Computed values

| Formula | Symmetry | Case | Functional | Remark | Result |
|---|---|---|---|---|---|
| AlAsO3 | R-3 | - | HSE06 | - | atomic volume 14.5 Å³/atom |
| Mg2Pd2Si | C2/c | - | r2SCAN | - | minimum Pd–Si interatomic distance 2.38 Å; minimum Mg–Pd interatomic distance 2.77 Å |
| Ag4Br5Cl2 | P-1 | - | r²SCAN+rVV10 | - | per-atom electron population of the occupied Ag(4d) states 9.7; occupied Ag 4d band centre relative to E_F -3.23 eV; per-atom electron population of the occupied Br(4p) states 5.4; occupied Br 4p band centre relative to E_F -2.29 eV; per-atom electron population of the occupied Cl(3p) states 5.5; occupied Cl 3p band centre relative to E_F -2.98 eV |
| Mg2TeI2 | R-3m | - | r²SCAN+rVV10 shifted to the HSE06 gap | - | n(E ⊥ c) at 589 nm 2.46; c-axis refractive index at 589 nm 2.38 |
| Pm-3m NbRh3(100) on Fm-3m BaTe(100) | - | - | r²SCAN+rVV10 | - | shortest nearest-neighbour distance across the interface 2.69 Å; interface dipole potential step ΔV 1.63 eV |
| OSe3Te | P1 | small electron polaron | r²SCAN+rVV10 | - | polaron stabilization energy 0.30 eV; depth of the level below the bottom of the conduction band 0.84 eV; structural distortion energy ΔE_dist 0.54 eV |
| CdGeTeO6 | P-31c | - | r2SCAN | - | electron effective mass 0.30 m0 |
| AlH2Na3O9P2 | C2/m | electron carriers | HSE06 with spin–orbit coupling | - | absolute Seebeck coefficient S(T = 300 K) at doping level N = 1e+18 cm⁻³ -410 uV/K; absolute Seebeck coefficient S(T = 300 K) at doping level N = 1e+19 cm⁻³ -218 uV/K; absolute Seebeck coefficient S(T = 300 K) at doping level N = 1e+20 cm⁻³ -71 uV/K |
| Ba2InLaTe5 | Cmc21 | - | r²SCAN+rVV10 | - | compression modulus 32 GPa |
| Sc4Y3 | C2/m | - | r2SCAN | - | Y 4d PDOS at E_F (states/eV/Y atom) 0.90; Sc 3d PDOS at E_F (states/eV/Sc atom) 0.94 |
| MgGaAl4 | Cmmm | - | r2SCAN | - | plasma energy ħω_p 9.65 eV; rms Fermi velocity ⟨v_F²⟩^(1/2) 13.1 ×10⁵ m/s; product of resistivity and mean free path 7.24 ×10⁻¹⁶ Ω m²; lowest plasma frequency ω_p 9.05 eV; highest plasma frequency ω_p in any direction 10.07 eV; best-axis ρλ 6.85 ×10⁻¹⁶ Ω m² |
| As2CaMn | P4/nmm | - | r²SCAN with spin–orbit coupling | - | anisotropy constant K 0.34 MJ/m³; magnetic anisotropy energy (MAE) 0.18 meV per magnetic atom |
| AgCu7 | P4/mmm | - | r2SCAN | - | Re ε_r at 633 nm wavelength -11; imaginary part of the dielectric function at 633 nm 7.6 |
| Nb8Ir | I4/mmm | - | r2SCAN | - | mean Bader atomic volume of niobium 16.9 Å3; mean Bader atomic volume of iridium 22.2 Å3 |
| Ac2Ga2S | R-3m | - | r²SCAN+rVV10 | - | average net Bader charge per Ac atom 1.67 e; average net Bader charge per Ga atom -0.89 e; average net Bader charge per S atom -1.56 e |
| Na2SrSnSe4 | I-42m | - | LAK | doubtful: it includes the strain energy of another functional's geometry | formation enthalpy -1.24 eV per atom |
| Li3Ti3Ir3SnSi2 | Imm2 | - | DSH | - | calculated E_g^dir 1.854 eV |
| Cl3Eu3LiO4Si | Pmna | - | r2SCAN | - | G-modulus 24.9 GPa; E-modulus 63.8 GPa; Poisson ratio 0.28; calculated density 4.95 g/cc; incompressibility K 48.3 GPa; universal anisotropy 0.26 |
| CaLiPt2Si2 | P-3m1 | - | r2SCAN | - | main component V_zz of the EFG tensor at Li 0.04 ×10²¹ V/m²; main component V_zz of the EFG tensor at Ca -1.34 ×10²¹ V/m²; asymmetry parameter η of the Ca EFG tensor 0.00; absolute value of the nuclear quadrupole coupling constant of calcium 1.32 MHz; highest NQR transition frequency for Ca 0.283 MHz; main component V_zz of the EFG tensor at Si 3.37 ×10²¹ V/m² |
| Au2Ga contact to Cd2SeTe(001) | - | - | r²SCAN with HSE06 band edges | this method failed its lab check | barrier height Φ_Bn 0.24 eV; barrier height Φ_Bp 0.86 eV |
| GaO6Sc3 | R-3 | for T = 600 K | r2SCAN | - | frequency at which the normalised accumulated lattice thermal conductivity for 100 nm crystallites reaches 50% 101 cm^-1; frequency at which the normalised accumulated lattice thermal conductivity for 100 nm crystallites reaches 90% 270 cm^-1 |
| Ba3In3Sr2 | Immm | - | r2SCAN | metallic, and in good metals electrons carry most of the heat | Pugh's ratio B/G 1.49; longitudinal speed of sound 2.82 km/s; speed of sound (transverse waves) 1.68 km/s; v_m 1.86 km/s; Debye characteristic temperature 158 K; minimal lattice thermal conductivity (k_min) 0.28 W/(m·K) |
| CdH4O4P2 | C2/c | - | r²SCAN and r²SCAN+rVV10 | - | static dielectric constant ε_0 5.7 |
| Al3Hf2Ru | R-3m | - | r2SCAN | - | absorption cross section per unit volume of a small sphere in water from 400 to 700 nm 18 μm²/μm³; absorption cross section per unit volume of a small sphere in water from 700 to 1350 nm 5.0 μm²/μm³ |
| Al2As2BiIn | Pm | at the lattice parameters of InAl2As2Sb | r²SCAN0 | - | calculated E_g^dir 1.126 eV |
| In2Mg6Pt | P-62m | - | PBEsol | - | minimum optical phonon frequency ω_min at the Γ point (imaginary modes negative) 48.67 cm^-1 |
| V12ZnGe3 | Pmmm | - | r2SCAN | - | average net Bader charge per V atom 0.44 e; average net Bader charge per Zn atom -1.10 e; average net Bader charge per Ge atom -1.41 e |
| Ag4Pd3 | Immm | (010) surface, film thickness 5.9 Å | HSE06 | - | DOS within ~0.2 eV of E_F 0.260 states/eV per atom |
| IrMgNiSn | I-4m2 | - | r2SCAN | metallic, and in good metals electrons carry most of the heat | Pugh's ratio B/G 2.51; longitudinal speed of sound 4.76 km/s; speed of sound (transverse waves) 2.43 km/s; v_m 2.72 km/s; Debye characteristic temperature 327 K; minimal lattice thermal conductivity (k_min) 0.87 W/(m·K) |
| CuMoO6Sb | P42nm | - | r²SCAN+U | - | average net Bader charge per Cu atom 1.31 e; average net Bader charge per Mo atom 2.71 e; average net Bader charge per Sb atom 3.08 e; average net Bader charge per O atom -1.18 e |
| AlCuS4Zn2 | I-42m | silicon-for-aluminum substitution, in the growth environment that most promotes this defect | r²SCAN with HSE06 band edges | - | defect formation energy of the +1 charge state for E_F at the valence band edge -0.85 eV; defect formation energy of the -1 charge state for E_F at the valence band edge 4.48 eV |
| BeCdP4PbSn | I-4 | - | MACE-MPA-0 (machine-learned potential) | - | formation enthalpy -0.05 eV per atom |